Computed values

crystal  space group  method  electronic density of states near the Fermi level (within about 0.2 eV) [states/eV per atom]
Pd₆SbTe₂  No. 107  DFT (LDA)  0.567